Calculations on TiBr4 (space group Pa-3) with revPBE+D3 yield a unit cell volume (Z = 8) of 1334 Å³. With MACE-MPA-0 (machine-learned potential), we obtain for tetragonal silver zinc bismuth oxide AgZnBiO4 (space group No. 82) (remark: doubtful: it relaxed to a cell whose proportions differ from the given one's by over 8%) a unit cell volume (Z = 2) of 246.7 Å³ and a volume per atom of 17.62 Å³. Calculations on In3Al3N2Sb4 (space group P3m1) with hybrid DFT (HSE06) yield a unit cell volume of 300.3 Å³ and a number of formula units Z of 1. Calculations on trigonal ordered Ta0.5Nb0.5S2 (space group No. 164) with rVV10 yield a unit cell volume of 237.4 Å³ and a number of atoms in the cell of 12. With DFT (r2SCAN), we obtain for calcite calcium carbonate (space group No. 167) a unit cell volume (hexagonal axes) of 367.8 Å³ and a number of atoms in the cell of 30. With PBE+D2, we obtain for fluorite-type SrCl2 (space group Fm-3m) a unit cell volume (Z = 4) of 350.0 Å³. With MACE-MPA-0 (machine-learned potential), we obtain for tetragonal RuIr2Co2 intermetallic (space group No. 139) a unit cell volume of 131.5 Å³, a number of formula units Z of 2 and a volume per atom of 13.15 Å³. Calculations on orthorhombic molybdenum aluminum boride Mo3Al4B2 (space group No. 65) with DFT (r2SCAN) yield a unit cell volume of 229.9 Å³ and a number of formula units Z of 2. Calculations on tetragonal yttrium niobium germanide YNbGe (space group No. 139) with DFT (r2SCAN) yield a unit cell volume (12 atoms) of 253.3 Å³. Calculations on hexagonal LaCo2 intermetallic (space group No. 191) with DFT (r2SCAN) (remark: doubtful) yield a unit cell volume of 59.18 Å³ and a number of formula units Z of 1. With DFT (PBEsol), we obtain for cubic La3Sn intermetallic (space group No. 221) a unit cell volume (Z = 1) of 123.6 Å³. With DFT (r2SCAN), we obtain for Zr2CN (space group C2/m) a unit cell volume (16 atoms) of 201.3 Å³. Calculations on MgIr2CoC (space group P4/mmm) with MS2 yield a unit cell volume of 63.02 Å³ and a number of atoms in the cell of 5. With r²SCAN+rVV10, we obtain for Cs2HgSnCl6 (space group Fm-3m) a unit cell volume of 1253 Å³ and a number of formula units Z of 4. Calculations on hexagonal scandium gallium boride Sc3GaB4 (space group No. 187) with DFT (r2SCAN) yield a unit cell volume (8 atoms) of 100.2 Å³ and a volume per atom of 12.53 Å³. Calculations on tetragonal zirconium palladium arsenide Zr3Pd4As4 (space group No. 121) with DFT (PBEsol) yield a unit cell volume of 436.3 Å³ and a number of atoms in the cell of 22.